Simulation summary

Crystal & Space group & Method & Magnetic moment [μB per formula unit] \\
\hline
Ba₂Al₃FeO₈ & P3 & r²SCAN & 5.00 \\
LiSiB & P63mc & r²SCAN & 0.00 \\